Simulation summary

| crystal | symmetry | case | expt. | functional | remark | result |
|---|---|---|---|---|---|---|
| rhombohedral Br6In2MgSn | R3 | - | - | r2SCAN+rVV10 | - | CBM effective mass 0.62 m_0 |
| (111) CsCl-type CuSc surface | - | top layer Sc, then Cu | - | DFT (r2SCAN) | - | workfunction 2.73 eV |
| quartz (O2Si) | P3_221 | substitutional Sn impurity at the Si site paired with a substitutional Ga impurity at the Si site | - | hybrid DFT (HSE06) | some electrons of Ga_Si–Sn_Si(-2) may be the host's own; shallow levels aren't counted | lower limit of the stable charge-state range -2 e |
| TiV2N | P4/nmm | - | - | DFT (r2SCAN) | - | elastic tensor component C11 365 GPa; elastic tensor component C12 153 GPa; elastic tensor component C13 124 GPa; elastic tensor component C33 290 GPa; elastic tensor component C44 74.4 GPa; elastic tensor component C66 128 GPa |
| orthorhombic BaO3Ti | Amm2 | - | BaO3Ti (P4mm): density = 6.08 g/cm³ | DFT (r2SCAN) | - | density ρ 5.94 g/cm³; decomposition energy (negative if stable) -40 meV/atom; cohesive energy per atom 6.44 eV per atom |
| tetragonal Cl3CsSn | I4/mcm | - | - | DFT (r2SCAN) | - | CBM effective mass 0.21 m_0 |
| AgRuF7 | P21/c | neutral Ag vacancy, Ag-rich | - | r2SCAN+rVV10 | - | defect formation energy 3.95 eV |
| (001) tetragonal Ga4Sr surface | I4/mmm | top layer Ga, then 2 Ga | - | DFT (r2SCAN) | - | workfunction 4.11 eV |
| BeBr2 | Ibam | - | formation enthalpy = -356 kJ/mol (298 K) | rev-vdW-DF2 | - | enthalpy of formation -1.03 eV per atom |
| NH4Cl·NH3 | Pca21 | - | - | r2SCAN+rVV10 shifted to the HSE06 gap | - | refractive index extrapolated to infinite wavelength 1.43; ε∞ 2.05; RI at 589 nm 1.44; Δn (long-wavelength limit) 0.003; birefringence value (Δn) at λ = 589 nm 0.003; Abbe number 52 |
| tetragonal Al16GeSe8Si7 | I-4 | - | - | r2SCANh | - | magnetic moment 0.00 μB/atom |
| hexagonal Al4Nb5 | P6_3/mcm | - | - | DFT (r2SCAN) | - | L* (CIELAB colour) 77; a* 1; b* 2; chroma (C*ab) 3 |